{"formula": "Li2Si", "sg": "Pnma", "xc": "r2SCAN", "cell volume V (12 atoms) [Å³]": 171.4, "volume per atom [Å³]": 14.28}
{"formula": "LaPd2Ge2", "sg": "I4/mmm", "xc": "r2SCAN", "cell volume V [Å³]": 194.6, "number of formula units Z": 2, "volume per atom [Å³]": 19.46}
{"formula": "F1 Nb1 O3 Sn1", "sg": "Pna21", "xc": "HSE06", "cell volume V (24 atoms) [Å³]": 421.9, "volume per atom [Å³]": 17.58}
{"formula": "VPt5Ni6", "sg": "Immm", "xc": "PBEsol", "cell volume V (24 atoms) [Å³]": 301.0}